Computed values

Task: estimate the r2SCAN+DMFT at 600 K result for Sr3TiV2O9 (space group P-3m1) (double counting: following, bands: r2scan, kelvin: 600).
Answer: relative change in ρ at one-tenth of the assumed scattering rate 60 %

Task: estimate the r2SCAN+DMFT at 600 K with a fixed double counting result for Mn2AlC (space group P63/mmc).
Answer: relative change in ρ at one-tenth of the assumed scattering rate 7 % and electronic thermal conductivity κe in the paramagnetic state at 600 K from DMFT 7.5 W m-1 K-1